DFT results

Calculations on electrons in In2SnSe [I-42d] with r2SCAN+SOC (remark: The undoped crystal's own electrons and holes change the coefficient by 10 μV/K or more up to 10¹⁸ per cm³ at 300 K, up to 10¹⁸ at 600 K and up to 10¹⁹ at 900 K, and the second set's often at heavier doping and lower temperature too. Those values hang on the gap, and on giving electrons and holes the same relaxation time. r2SCAN can close a real gap) yield a thermopower at room temperature for a doping level of 1e+18 cm⁻³ of -66 μV K⁻¹ and a thermopower at room temperature for a doping level of 1e+19 cm⁻³ of -36 μV K⁻¹.
With DFT (r2SCAN), we obtain for tetragonal intermetallic FePd3Al4 [No. 123] a distance between the nearest iron and aluminum atoms of 2.51 Å and a distance between the nearest palladium and aluminum atoms of 2.63 Å.
Calculations on orthorhombic vanadium rhodium germanide (V2Rh5Ge) [No. 55] with DFT (r2SCAN) yield an electronic DOS at the Fermi energy of 0.87 per eV per atom.
Calculations on NaAgTc2O8 [P-3m1] with DFT (r2SCAN) yield a density-of-states mass of conduction electrons of 9.4 m_0, an effective conduction band density of states (300 K) of 7.3e+20 per cm³, an energy separation to the next conduction band of 0.00 eV, an effective hole mass of 9.0 m_0, an effective hole mass for density of states calculations of 16 m_0 and a valence-band effective DOS at room temperature of 1.6e+21 per cm³.
With hybrid DFT (HSE06), we obtain for B_Ge in orthorhombic ruthenium germanide (Ru2Ge3) [No. 60] (8d site (0.17, 0.07, 0.59)) an acceptor ionization energy (0/−1) of 0.00 eV and a (0/−1) charge transition level below the CBM of 0.87 eV.
Calculations on trigonal actinium cobalt rhodium oxide (AcCoRhO6) [No. 149] with r2SCAN+U yield a maximum spin moment within an atomic sphere of 1.05 μ_B.
With DFT (LDA), we obtain for triclinic mercury gallium iodide (HgGaI4) [No. 2] a lowest zone-center optical phonon frequency (negative if imaginary) of 18.01 1/cm.
Calculations on orthorhombic InGa3As2Sb2 [No. 38] with HISS yield a calculated minimum vertical band gap of 0.377 eV.
Calculations on the (100) surface of Ba2V3O9 [P21] (ending in O (out of 3 O) over 2 O (out of 3 O) and V) with DFT (r2SCAN) yield an outward displacement of the outermost O atoms relative to the slab centre of -0.26 Å.
Calculations on the (0001) surface of SrMoF6 [R-3] (ending in Sr over 3 F, from the bulk band edges) with hybrid DFT (HSE06) yield a surface ionization energy of 6.07 eV.
With DFT (r2SCAN), we obtain for Nb2Rh2SnGe [Pm] a calculated direct band gap with SOC of 1.01 eV.
With DFT (r2SCAN), we obtain for cubic sodium indium aluminum fluoride (NaIn2AlF6) [No. 225] a density-of-states mass of conduction electrons of 1.1 m_0, an effective conduction band density of states (300 K) of 3e+19 per cm³, an energy separation to the next conduction band of 1.10 eV, an effective hole mass of 2.4 m_0, an effective hole mass for density of states calculations of 6.2 m_0 and a valence-band effective DOS at room temperature of 3.9e+20 per cm³.